DFT results

When BiBr6Cs2In in Fm-3m is calculated with PBEsol, the calculated band gap is 0.3 eV. We ran r2SCAN on PtSn2Ti8 in C2/m and found that its states at the Fermi level per eV per atom of its element (Ti 3d) is 0.99, its states at the Fermi level per eV per atom of its element (Pt 5d) is 0.27, its states at the Fermi level per eV per atom of its element (Sn 5s) is 0.024 and its states at the Fermi level per eV per atom of its element (Sn 5p) is 0.16.